Simulation summary

## L12 MnNi3 (Pm-3m)
derived from the RPA on the volume (on r2SCAN's orbitals) results
ρ_RPA: 8.33 g/cm3